| Formula | Symmetry | Method | Result |
|---|---|---|---|
| RhPd | P-3m1, trigonal | MACE-MPA-0 (machine-learned potential) | unit cell volume 59.29 Å³; number of formula units Z 2 |
| h-BN | - | HSE06+D3 | unit-cell volume (4 atoms) 35.32 Å³ |
| Ni3RuB2 | C2/m, monoclinic | DFT (r2SCAN) | volume of the unit cell (Z = 4) 224.2 Å³ |
| MgCrO4 | P21/c, monoclinic | hybrid DFT (HSE06) | unit-cell volume 570.9 Å³; number of formula units Z 4 |
| 2H-SiC | P63mc, hexagonal | PET-OMat-S (machine-learned potential) | conventional cell volume 42.01 Å³; number of atoms in the cell 4; volume per atom 10.50 Å³ |
| SrHgIn2Ge | I4mm, tetragonal | DFT (r2SCAN) | volume of the unit cell 265.8 Å³; number of atoms in the cell 10 |
| MgScTiCSn | Pmmm, orthorhombic | MACE-MPA-0 (machine-learned potential) | cell volume V (Z = 1) 84.58 Å³ |
| Mo3TaS6Se2 | P3m1, trigonal | GFN1-xTB (tight binding) | cell volume (12 atoms) 216.5 Å³ |
| Cu2HgO4 | P-1, triclinic | r2SCAN+rVV10 | conventional cell volume (Z = 1) 88.97 Å³; volume per atom 12.71 Å³ |
| ScSiH | Cmcm, orthorhombic | DFT (r2SCAN) | cell volume 149.5 Å³; number of formula units Z 4; volume per atom 12.46 Å³ |
| Nb3Co | Pm-3n, cubic | DFT-PBEsol | unit cell volume (Z = 2) 126.1 Å³ |
| MnAu5Cu6 | Immm, orthorhombic | DFT-PBEsol | unit cell volume 334.9 Å³; number of formula units Z 2; volume per atom 13.95 Å³ |
| In | P63/mmc, hexagonal | DFT (LDA) | unit cell volume (4 atoms) 97.90 Å³ |
| MgNiO2 | P-6m2, hexagonal | DFT (r2SCAN) | cell volume V 43.18 Å³; number of formula units Z 1 |
| Ba6IrPd2 | Pnnm, orthorhombic | DFT (r2SCAN) | cell volume V (18 atoms) 795.2 Å³; volume per atom 44.18 Å³ |
| GaAl7Sb4As4 | Pmm2, orthorhombic | DFT (r2SCAN) | volume of the conventional unit cell (16 atoms) 416.7 Å³; volume per atom 26.04 Å³ |
| Mg2Cd2ZnTe5 | R3m, rhombohedral | DFT-PBEsol | volume of the unit cell (hexagonal axes, 30 atoms) 978.2 Å³ |
| CaMn2Al9 | P6/mmm, hexagonal | DFT-PBE | cell volume V 204.2 Å³; number of atoms in the cell 12; volume per atom 17.02 Å³ |
| ErRe2Fe10 | Immm, orthorhombic | DFT-PBE | conventional cell volume (26 atoms) 338.8 Å³ |
| ScRhGe | P-62m, hexagonal | DFT-PBEsol | conventional cell volume 144.5 Å³; number of atoms in the cell 9 |
| Ga2AlAs3 | C222, orthorhombic | DFT-PBEsol | unit cell volume 547.0 Å³; number of atoms in the cell 24 |
| NaHf3Pd5 | I4mm | r2SCAN+rVV10 | unit cell volume 328.7 Å³; number of formula units Z 2; volume per atom 18.26 Å³ |
| Sn2S3Te | P3m1, trigonal | r2SCAN+rVV10 | unit cell volume 151.7 Å³; number of formula units Z 1 |
| Mg2GaSbN4 | Pc, monoclinic | hybrid DFT (HSE06) | cell volume (16 atoms) 205.1 Å³ |